Calculated properties

Within EAM (force field), PtNi2Fe3 [P3m1] is found to have a unit cell volume of 68.88 Å³, a number of atoms in the cell of 6 and a volume per atom of 11.48 Å³. Within MACE-MPA-0 (machine-learned potential), TaCoBaO₅ [C2/c] is found to have a unit cell volume (Z = 4) of 481.3 Å³ and a volume per atom of 15.04 Å³. Within MACE-MPA-0 (machine-learned potential), HfTaC2 [R-3m] is found to have a unit cell volume (hexagonal axes, Z = 3) of 140.8 Å³ and a volume per atom of 11.73 Å³. SnCr₃O₈ [C2/m] was studied in MACE-MPA-0 (machine-learned potential), where its unit cell volume equals 257.3 Å³, its number of atoms in the cell equals 24 and its volume per atom equals 10.72 Å³. B2 RhAl [Pm-3m] was studied in MS2, where its unit cell volume equals 26.30 Å³ and its number of atoms in the cell equals 2. Ir₃MoNb₄ [I4/mmm] was studied in DFT-r2SCAN, where its unit cell volume equals 261.3 Å³ and its number of formula units Z equals 2. Within optB88-vdW, BaPb2SnTe4 [P4/mmm] is found to have a unit cell volume of 295.5 Å³ and a number of atoms in the cell of 8. Within DFT-r2SCAN, SrAsH [Cmcm] is found to have a unit cell volume of 242.8 Å³, a number of atoms in the cell of 12 and a volume per atom of 20.23 Å³.